First-principles data

At the r²SCAN level, MgZrAs (P4/nmm) shows a states at the Fermi level per eV per atom of its element (Zr 4d) of 0.99, a states at the Fermi level per eV per atom of its element (As 4s) of 0.010 and a states at the Fermi level per eV per atom of its element (As 4p) of 0.16.
At the r²SCAN level, monoclinic Ta-Al compound TaAl (#11) shows a states at the Fermi level per eV per atom of its element (Ta 5d) of 0.67 and a states at the Fermi level per eV per atom of its element (Al 3p) of 0.16.
At the r²SCAN level, orthorhombic Sc-Rh-In compound ScRhIn2 (#63) shows a states at the Fermi level per eV per atom of its element (Sc 3d) of 0.66, a states at the Fermi level per eV per atom of its element (Rh 4d) of 0.35, a states at the Fermi level per eV per atom of its element (In 5s) of 0.046 and a states at the Fermi level per eV per atom of its element (In 5p) of 0.35.
At the r²SCAN+rVV10 level, monoclinic Sc2HBr3 (#12) shows a states at the Fermi level per eV per atom of its element (Sc 3d) of 0.68, a states at the Fermi level per eV per atom of its element (H 1s) of 0.00 and a states at the Fermi level per eV per atom of its element (Br 4p) of 0.034.
According to r²SCAN, tetragonal Sr-Pt-Cu-Sn compound Sr2PtCu3Sn4 (#115) has a states at the Fermi level per eV per atom of its element (Sr 4d) of 0.41, a states at the Fermi level per eV per atom of its element (Pt 5d) of 0.35, a states at the Fermi level per eV per atom of its element (Cu 3d) of 0.11, a states at the Fermi level per eV per atom of its element (Sn 5s) of 0.068 and a states at the Fermi level per eV per atom of its element (Sn 5p) of 0.47.
According to r²SCAN, monoclinic Mg-Pt-Bi compound Mg8PtBi2 (#12) has a states at the Fermi level per eV per atom of its element (Pt 5d) of 0.086, a states at the Fermi level per eV per atom of its element (Bi 6s) of 0.010 and a states at the Fermi level per eV per atom of its element (Bi 6p) of 0.32.
At the r²SCAN level, hexagonal lanthanum dialuminide (#191) shows a states at the Fermi level per eV per atom of its element (La 5d) of 0.95, a states at the Fermi level per eV per atom of its element (La 4f) of 0.053 and a states at the Fermi level per eV per atom of its element (Al 3p) of 0.25.
At the r²SCAN level, hexagonal Ca-Pt-Sn compound CaPt2Sn (#194) shows a states at the Fermi level per eV per atom of its element (Ca 3d) of 0.32, a states at the Fermi level per eV per atom of its element (Pt 5d) of 0.30, a states at the Fermi level per eV per atom of its element (Sn 5s) of 0.053 and a states at the Fermi level per eV per atom of its element (Sn 5p) of 0.74.
According to r²SCAN, Mg17Ga12 (I-43m) has a states at the Fermi level per eV per atom of its element (Ga 4s) of 0.10 and a states at the Fermi level per eV per atom of its element (Ga 4p) of 0.30.
According to r²SCAN, Pd6Au5Al (Immm) has a states at the Fermi level per eV per atom of its element (Pd 4d) of 0.22, a states at the Fermi level per eV per atom of its element (Au 5d) of 0.11 and a states at the Fermi level per eV per atom of its element (Al 3p) of 0.25.
According to r²SCAN, monoclinic vanadium nickel palladium arsenide V3Ni2Pd2As4 (#6) has a states at the Fermi level per eV per atom of its element (V 3d) of 0.97, a states at the Fermi level per eV per atom of its element (Ni 3d) of 0.51, a states at the Fermi level per eV per atom of its element (Pd 4d) of 0.20, a states at the Fermi level per eV per atom of its element (As 4s) of 0.014 and a states at the Fermi level per eV per atom of its element (As 4p) of 0.20.
At the r²SCAN level, orthorhombic yttrium scandium silicide YScSi2 (#38) shows a states at the Fermi level per eV per atom of its element (Y 4d) of 0.68, a states at the Fermi level per eV per atom of its element (Sc 3d) of 0.86 and a states at the Fermi level per eV per atom of its element (Si 3p) of 0.15.
At the r²SCAN level, monoclinic nickel copper arsenide NiCuAs6 (#12) shows a states at the Fermi level per eV per atom of its element (Ni 3d) of 0.75, a states at the Fermi level per eV per atom of its element (Cu 3d) of 0.33, a states at the Fermi level per eV per atom of its element (As 4s) of 0.061 and a states at the Fermi level per eV per atom of its element (As 4p) of 0.37.
According to r²SCAN, cubic Sc-Ir-Al compound ScIr2Al (#225) has a states at the Fermi level per eV per atom of its element (Sc 3d) of 0.038, a states at the Fermi level per eV per atom of its element (Ir 5d) of 0.076 and a states at the Fermi level per eV per atom of its element (Al 3p) of 0.016.
At the r²SCAN level, tetragonal lanthanum ruthenium germanide LaRuGe (#129) shows a states at the Fermi level per eV per atom of its element (La 5d) of 1.18, a states at the Fermi level per eV per atom of its element (La 4f) of 0.088, a states at the Fermi level per eV per atom of its element (Ru 4d) of 0.61, a states at the Fermi level per eV per atom of its element (Ge 4s) of 0.010 and a states at the Fermi level per eV per atom of its element (Ge 4p) of 0.34.
At the r²SCAN level, tetragonal Ta-V compound Ta14V (#136) shows a states at the Fermi level per eV per atom of its element (Ta 5d) of 0.62 and a states at the Fermi level per eV per atom of its element (V 3d) of 0.75.
At the r²SCAN level, orthorhombic ordered Hf0.125Zr0.875 (#71) shows a states at the Fermi level per eV per atom of its element (Hf 5d) of 1.04 and a states at the Fermi level per eV per atom of its element (Zr 4d) of 0.86.
At the r²SCAN level, hexagonal La-Mg-Ag compound LaMg3Ag2 (#191) shows a states at the Fermi level per eV per atom of its element (La 5d) of 1.66, a states at the Fermi level per eV per atom of its element (La 4f) of 0.13 and a states at the Fermi level per eV per atom of its element (Ag 4d) of 0.032.
According to r²SCAN, tetragonal Cu2GeF6 (#136) has a states at the Fermi level per eV per atom of its element (Cu 3d) of 0.29, a states at the Fermi level per eV per atom of its element (Ge 4s) of 0.001, a states at the Fermi level per eV per atom of its element (Ge 4p) of 0.001 and a states at the Fermi level per eV per atom of its element (F 2p) of 0.006.
At the r²SCAN level, trigonal uranium copper phosphide UCu2P2 (#164) shows a states at the Fermi level per eV per atom of its element (U 6d) of 0.18, a states at the Fermi level per eV per atom of its element (U 5f) of 0.91, a states at the Fermi level per eV per atom of its element (Cu 3d) of 0.054 and a states at the Fermi level per eV per atom of its element (P 3p) of 0.076.
At the r²SCAN level, Ni2RhP (Cmcm) shows a states at the Fermi level per eV per atom of its element (Ni 3d) of 0.64, a states at the Fermi level per eV per atom of its element (Rh 4d) of 0.77 and a states at the Fermi level per eV per atom of its element (P 3p) of 0.24.
At the r²SCAN level, monoclinic copper indium germanide Cu2InGe (#11) shows a states at the Fermi level per eV per atom of its element (Cu 3d) of 0.097, a states at the Fermi level per eV per atom of its element (In 5s) of 0.097, a states at the Fermi level per eV per atom of its element (In 5p) of 0.29, a states at the Fermi level per eV per atom of its element (Ge 4s) of 0.054 and a states at the Fermi level per eV per atom of its element (Ge 4p) of 0.45.
At the r²SCAN level, TaNiRuRh (Pmmm) shows a states at the Fermi level per eV per atom of its element (Ta 5d) of 0.23, a states at the Fermi level per eV per atom of its element (Ni 3d) of 0.71, a states at the Fermi level per eV per atom of its element (Ru 4d) of 0.99 and a states at the Fermi level per eV per atom of its element (Rh 4d) of 0.80.
At the r²SCAN level, YSc2MgAu4 (R-3m) shows a states at the Fermi level per eV per atom of its element (Y 4d) of 0.60, a states at the Fermi level per eV per atom of its element (Sc 3d) of 0.83 and a states at the Fermi level per eV per atom of its element (Au 5d) of 0.069.
According to r²SCAN, monoclinic La-Mg-Ni-Al compound La2Mg3Ni2Al (#8) has a states at the Fermi level per eV per atom of its element (La 5d) of 0.69, a states at the Fermi level per eV per atom of its element (La 4f) of 0.070, a states at the Fermi level per eV per atom of its element (Ni 3d) of 0.29 and a states at the Fermi level per eV per atom of its element (Al 3p) of 0.43.
According to r²SCAN, hexagonal Ba-Pd-In compound BaPd2In (#194) has a states at the Fermi level per eV per atom of its element (Ba 5d) of 0.49, a states at the Fermi level per eV per atom of its element (Pd 4d) of 0.22, a states at the Fermi level per eV per atom of its element (In 5s) of 0.050 and a states at the Fermi level per eV per atom of its element (In 5p) of 0.68.
At the r²SCAN+rVV10 level, PdSn4As2 (C2/m) shows a states at the Fermi level per eV per atom of its element (Pd 4d) of 0.13, a states at the Fermi level per eV per atom of its element (Sn 5s) of 0.056, a states at the Fermi level per eV per atom of its element (Sn 5p) of 0.26, a states at the Fermi level per eV per atom of its element (As 4s) of 0.014 and a states at the Fermi level per eV per atom of its element (As 4p) of 0.093.
At the r²SCAN+rVV10 level, orthorhombic Ba-Rh compound Ba4Rh (#64) shows a states at the Fermi level per eV per atom of its element (Ba 5d) of 0.67 and a states at the Fermi level per eV per atom of its element (Rh 4d) of 0.095.
According to r²SCAN, tetragonal Ta-Cr-Ir compound TaCrIr2 (#139) has a states at the Fermi level per eV per atom of its element (Ta 5d) of 0.52, a states at the Fermi level per eV per atom of its element (Cr 3d) of 1.10 and a states at the Fermi level per eV per atom of its element (Ir 5d) of 0.41.
At the r²SCAN level, tetragonal Sc-Zr-Ru-Ga compound ScZrRuGa (#99) shows a states at the Fermi level per eV per atom of its element (Sc 3d) of 0.20, a states at the Fermi level per eV per atom of its element (Zr 4d) of 0.43, a states at the Fermi level per eV per atom of its element (Ru 4d) of 0.34, a states at the Fermi level per eV per atom of its element (Ga 4s) of 0.065 and a states at the Fermi level per eV per atom of its element (Ga 4p) of 0.15.
At the r²SCAN level, orthorhombic Zr-Co-Al compound Zr2Co2Al (#65) shows a states at the Fermi level per eV per atom of its element (Zr 4d) of 0.52, a states at the Fermi level per eV per atom of its element (Co 3d) of 0.40 and a states at the Fermi level per eV per atom of its element (Al 3p) of 0.26.
According to r²SCAN, LaAu2Zn3 (P6/mmm) has a states at the Fermi level per eV per atom of its element (La 5d) of 1.21, a states at the Fermi level per eV per atom of its element (La 4f) of 0.14, a states at the Fermi level per eV per atom of its element (Au 5d) of 0.084 and a states at the Fermi level per eV per atom of its element (Zn 3d) of 0.008.